DFT results

* Mg2In3Sn in No. 69: r2SCAN conventional cell volume 1169 Å³, number of atoms in the cell 48, volume per atom 24.35 Å³
* Sc11Mg9Pt4 in No. 65: r2SCAN conventional cell volume (Z = 2) 1032 Å³, volume per atom 21.51 Å³
* rutile tin(IV) oxide in No. 136: r2SCAN+D3 unit cell volume (Z = 2) 72.00 Å³
* Cd5MgSSe5 in No. 146: r2SCAN0 unit cell volume (hexagonal axes, 36 atoms) 989.2 Å³